First-principles data

* monoclinic C₅H₄CaN₂O₅ [P2₁/c]: r2SCAN+rVV10 formation energy per atom -1.01 eV/atom
* rhombohedral ZnRhMgSr [R3m]: r2SCAN ħω_p 3.87 eV, root mean square (RMS) electron velocity on the Fermi surface 5.73 ×10⁵ m/s, bulk resistivity × electron mean free path 20.8 ×10⁻¹⁶ Ω m², lowest plasma frequency ωp 2.60 eV, ħω_p (max) 4.37 eV, figure of merit ρλ along the optimal transport axis 17.7 ×10⁻¹⁶ Ω m²
* tetragonal Zn₄MgTe₅ [I4̄]: PBEsol static k value 10.7
* Li4Ir [I4/m]: PBEsol calculated density 5.35 g/cm³, density of states at the Fermi energy 0.45 per eV per atom